{"compound": "sodium calcium neptunium bromide NaCaNpBr6", "space_group": "P-31c, No. 163", "method": "r2SCAN+rVV10", "Np magnetic moment [μB]": 3.75}
{"compound": "potassium cerium indium bromide KCeIn2Br6", "space_group": "R3, No. 146", "method": "r2SCAN+U", "Ce magnetic moment [μB]": 1.01}
{"compound": "cerium europium oxide CeEu3O6", "space_group": "R-3, No. 148", "method": "DFT-r2SCAN", "Eu magnetic moment [μB]": 6.18}
{"compound": "Ag3UBr2F6", "space_group": "C2/m, No. 12", "method": "r2SCAN+U", "U magnetic moment [μB]": 0.88}
{"compound": "sodium plutonium chloride NaPuCl5", "space_group": "C2/c, No. 15", "method": "r2SCAN+U", "Pu magnetic moment [μB]": 3.89}
{"compound": "sodium calcium tungsten fluoride Na2CaWF8", "space_group": "Pmmm, No. 47", "method": "r2SCAN+U", "W magnetic moment [μB]": 1.04}
{"compound": "Y2Cr2Co15 intermetallic", "space_group": "R-3m, No. 166", "method": "DFT-r2SCAN", "Y magnetic moment [μB]": -0.25, "Cr magnetic moment [μB]": -0.38}
{"compound": "Ni2Pd8Al intermetallic", "space_group": "C2/m, No. 12", "method": "DFT-r2SCAN", "Ni magnetic moment [μB]": 1.14}
{"compound": "VPN3", "space_group": "Amm2", "method": "DFT-r2SCAN", "V magnetic moment [μB]": 0.76}
{"compound": "Y6CoI10", "space_group": "P-1", "method": "r2SCAN+rVV10", "Co magnetic moment [μB]": -0.50}
{"compound": "manganese iron phosphide MnFe6P4", "space_group": "P-6m2, No. 187", "method": "DFT-r2SCAN", "Mn magnetic moment [μB]": 3.68}
{"compound": "copper manganese tin selenide CuMnSn2Se5", "space_group": "Cmc21, No. 36", "method": "DFT-r2SCAN", "Cu magnetic moment [μB]": -0.11, "Mn magnetic moment [μB]": 3.71}